- alpha-calcium pentafluoroaluminate, p-type transport: HSE06 with spin–orbit coupling (remark: The holes are so heavy that they may hop rather than move in bands, which the calculation assumes) Seebeck coefficient at 300 K and a carrier concentration of 1e+18 cm⁻³ 762 μV/K, Seebeck coefficient at 300 K and a carrier concentration of 1e+19 cm⁻³ 564 μV/K, Seebeck coefficient at 300 K and a carrier concentration of 1e+20 cm⁻³ 368 μV/K, Seebeck coefficient at 300 K and a carrier concentration of 1e+21 cm⁻³ 186 μV/K
- CsLiHfSe3 (Cmcm): r2SCAN with spin–orbit coupling hole-band spin splitting 0.00 meV, valence-band spin-splitting coefficient α 0.00 eV Å, spin-orbit-induced spin splitting in the conduction band 0.00 meV, linear spin-splitting coefficient of the conduction band 0.00 eV Å
- Cs5TaS4Br2 (Amm2): r2SCAN+rVV10 ΔE(VB1–VB2) 0.00 eV
- BiInO3(110) with a VN(100) overlayer: r2SCAN+rVV10 shortest interfacial contact distance 1.94 Å, dipole-induced potential shift at the interface 0.27 eV
- BaMg6Ga2 (P4/mmm): r2SCAN meta-GGA (remark: metallic, and in good metals electrons carry most of the heat) K/μ 1.50, speed of longitudinal sound waves 4.84 km s⁻¹, speed of sound (transverse waves) 2.87 km s⁻¹, average sound speed v_avg 3.18 km s⁻¹, θ_Debye 327 K, minimum phonon thermal conductivity 0.70 W/mK
- LaMnC (P4/nmm): r2SCAN+rVV10 ΔEf -0.18 eV/atom
- ZrGexSi1−xO4 (x = 0.5) (I4_1/a), statistically disordered mixed crystal: r2SCAN meta-GGA ΔEf -3.07 eV/atom
- CuGeIrS4 (Imma), electrons: HSE06 with spin–orbit coupling Seebeck coefficient at 300 K and a carrier concentration of 1e+18 cm⁻³ -402 μV/K, Seebeck coefficient at 300 K and a carrier concentration of 1e+19 cm⁻³ -213 μV/K, Seebeck coefficient at 300 K and a carrier concentration of 1e+20 cm⁻³ -77 μV/K, Seebeck coefficient at 300 K and a carrier concentration of 1e+21 cm⁻³ -27 μV/K
- Ag2S2O7 (P-1), electrons: r2SCAN with spin–orbit coupling max. power factor/τ (T = 300 K) 3.0 ×10¹⁰ W/(m K² s), max. power factor/τ (T = 600 K) 8.1 ×10¹⁰ W/(m K² s), max. power factor/τ (T = 900 K) 15 ×10¹⁰ W/(m K² s)
- Cs4O (I4_1/amd), (1 0 0) slab: r2SCAN+rVV10 electron work function 1.87 eV
- PtSi2 (Pnnm): r2SCAN+rVV10 average volume per atom 15.9 Å3/atom
- Na3CePa2Te6 (C2/m): r2SCAN+rVV10 bandgap calculated with spin–orbit coupling (SOC) 0.00 eV